As₆Hf₄PbSn in I4̄2m by PBEsol => unit cell volume 478.8 Å³, number of formula units Z 2, volume per atom 19.95 Å³
CrB-type scandium monosilicide by r2SCAN => unit cell volume (Z = 4) 144.6 Å³
YAgP in P-6m2 by HISS => unit cell volume 59.92 Å³, number of formula units Z 1
Fe₂PdRh in P4/mmm by r2SCAN => unit cell volume 54.52 Å³, number of formula units Z 1, volume per atom 13.63 Å³
VFe2Al in Fm-3m by LDA => unit cell volume 173.9 Å³, number of formula units Z 4
Li8GeO6 in C2 by HSE06 => unit cell volume 269.4 Å³, number of formula units Z 2, volume per atom 8.980 Å³
copper iron diselenide in P4̄2m by r2SCAN => unit cell volume (Z = 2) 171.7 Å³, volume per atom 21.46 Å³
GeSi₃Sn₂ in P3m1 by PET-OMat-S (machine-learned potential) => unit cell volume 152.8 Å³, number of atoms in the cell 6, volume per atom 25.47 Å³
AsAu₆O₈Sb in P23 by r2SCAN => unit cell volume 235.0 Å³, number of atoms in the cell 16
Cu₂O₂Sr in I4₁/amd by rigid-ion Morse (force field) (remark: doubtful: it relaxed to a cell whose proportions differ from the given one's by over 8%) => unit cell volume 273.3 Å³, number of formula units Z 4
CLa₆Pd₂ in P2₁/c by r2SCAN => unit cell volume 527.8 Å³, number of formula units Z 2, volume per atom 29.32 Å³
C₂HfTa in R3̄m by r2SCAN => unit cell volume (hexagonal axes, Z = 3) 140.6 Å³, volume per atom 11.72 Å³
In₂La₅Th in I4/mmm by r2SCAN => unit cell volume (16 atoms) 514.7 Å³
NiPd3InSn in P3m1 by MACE-MPA-0 (machine-learned potential) => unit cell volume (Z = 1) 98.76 Å³
CCo₂Sc in P6₂22 by PET-MAD-S 1.6 (machine-learned potential) => unit cell volume (12 atoms) 133.7 Å³
AlAu₆Ru in P4/mmm by PBEsol => unit cell volume (8 atoms) 130.2 Å³, volume per atom 16.27 Å³
TaRu2 in Cmmm by LDA => unit cell volume (Z = 4) 173.8 Å³, volume per atom 14.48 Å³
FeLaO₆Sr₂ in R3̄ by PET-OMat-S (machine-learned potential) => unit cell volume (hexagonal axes, Z = 3) 431.6 Å³
monoclinic technetium(IV) oxide by SevenNet-l3i5 (machine-learned potential) => unit cell volume (12 atoms) 130.9 Å³
Sr2Zn2InGa5 in C2 by PBEsol => unit cell volume (20 atoms) 418.1 Å³
N₂PrTi in Pmmn by r2SCAN => unit cell volume (8 atoms) 109.5 Å³
γ-LiFeO2 in I41/amd by PBEsol (remark: doubtful) => unit cell volume 129.3 Å³, number of formula units Z 4
AgHf₂W in P4/mmm by r²SCAN+rVV10 => unit cell volume (4 atoms) 75.16 Å³, volume per atom 18.79 Å³
Pb3SnSe4 in C2/m by PET-OMat-S (machine-learned potential) => unit cell volume 471.5 Å³, number of atoms in the cell 16, volume per atom 29.47 Å³